DFT results

MoTa2W5 [Pm] by MACE-MPA-0 (machine-learned potential) -> conventional cell volume (8 atoms) 132.0 Å³, volume per atom 16.49 Å³
BeZnGe2As4 [I-42m] by r²SCAN -> conventional cell volume 336.8 Å³, number of formula units Z 2
monoclinic Mn3Fe2Co [Pm] by r²SCAN (remark: doubtful) -> conventional cell volume 79.14 Å³, number of formula units Z 1
tetragonal Ca5Cu2O4Cl6 [I4/mmm] by r²SCAN+rVV10 -> conventional cell volume 636.8 Å³, number of atoms in the cell 34
monoclinic Ba7Au4Zn [Cm] by r²SCAN -> conventional cell volume 993.6 Å³, number of formula units Z 2
cubic Ca2ScSbO6 [Fm-3m] by r²SCAN -> conventional cell volume (Z = 4) 508.9 Å³
cubic wolfram (W) [Fd-3m] by LDA -> conventional cell volume 385.5 Å³, number of atoms in the cell 24
Ba4GeS5 [I4] by r²SCAN -> conventional cell volume 625.7 Å³, number of atoms in the cell 20, volume per atom 31.28 Å³
erlichmanite (osmium(IV) sulfide) by rev-vdW-DF2 -> conventional cell volume (12 atoms) 180.6 Å³, volume per atom 15.05 Å³
trigonal SrMgZn2Ga2 [P-3m1] by r²SCAN -> conventional cell volume (Z = 1) 123.7 Å³, volume per atom 20.61 Å³
orthorhombic Sc4IrAl3 [Pmmm] by r²SCAN -> conventional cell volume 147.5 Å³, number of atoms in the cell 8
orthorhombic TaNbV4N6 [Amm2] by PBEsol -> conventional cell volume 218.1 Å³, number of formula units Z 2
Ag7In3 [C2/m] by HSE06 -> conventional cell volume (Z = 2) 379.9 Å³, volume per atom 19.00 Å³
orthorhombic Mg3Ag3Al2 [Immm] by r²SCAN -> conventional cell volume 283.5 Å³, number of formula units Z 2
cubic In4As3N [P-43m] by MACE-MPA-0 (machine-learned potential) -> conventional cell volume 203.3 Å³, number of atoms in the cell 8
rhombohedral Pt3Ag5 [R-3m] by LDA -> conventional cell volume (hexagonal axes) 370.1 Å³, number of atoms in the cell 24
Fr2TlCoF6 [Immm] by r²SCAN+U -> conventional cell volume (20 atoms) 395.6 Å³
tetragonal SrEuHg4Sn4 [P4mm] by r²SCAN -> conventional cell volume 284.0 Å³, number of formula units Z 1, volume per atom 28.40 Å³
monoclinic Zn2SnSiN4 [Pc] by PBE -> conventional cell volume 194.4 Å³, number of atoms in the cell 16, volume per atom 12.15 Å³
tetragonal Nb2Ir2GaGe [P-4m2] by PBE -> conventional cell volume 109.7 Å³, number of formula units Z 1, volume per atom 18.29 Å³
triclinic Pt2SSe3 [P1] by optB88-vdW (remark: doubtful: it relaxed to a cell whose proportions differ from the given one's by over 8%) -> conventional cell volume 129.0 Å³, number of atoms in the cell 6
trigonal Ga3SbAs2 [P3m1] by PET-MAD-S 1.6 (machine-learned potential) -> conventional cell volume (6 atoms) 148.9 Å³, volume per atom 24.82 Å³
IrP2O5 [P1] by r²SCAN+rVV10 -> conventional cell volume 195.2 Å³, number of formula units Z 2, volume per atom 12.20 Å³
bcc elemental iron [Im-3m] by PBE -> conventional cell volume 22.64 Å³, number of atoms in the cell 2, volume per atom 11.32 Å³